beta″-MgAl3, in the unit cell of MgGa3 by DFT-PBEsol → electron-phonon interaction constant lambda 0.428, electron MFP at room temperature 16.86 nm